MgIn2N2 in R-3m (gap: own, wavelength: 276, thickness: 500) was studied in r2SCAN+rVV10 with independent particles and r2SCAN+rVV10's gap, at long wavelengths, where its index of refraction n(λ → ∞) at the independent-particle level equals 3.06 and its IPA birefringence Δn(0) in the static limit equals 0.517.